Simulation summary

When C16H14Cl3N3O in P-1, #2 is calculated with HSE, the calculated electronic band gap is 2.9 eV.